When Sr2ZrTiO6 (space group P4mm) is calculated with rigid-ion Morse (force field) (remark: doubtful), the unit cell volume is 133.1 Å³, the number of formula units Z is 1 and the volume per atom is 13.31 Å³.